| crystal | space group | theory | D$_{calc}$ [g/cm^3] | E$_{compound}$ − E$_{competing}$ phases [meV per atom] | cohesive energy [eV per atom] | D(E$_F$) [per eV per atom] |
|---|---|---|---|---|---|---|
| Zr$_2$Nb$_7$Pb | R$\bar{3}$m, No. 166 | DFT-r2SCAN | 8.85 | 123 | 5.88 | 1.13 |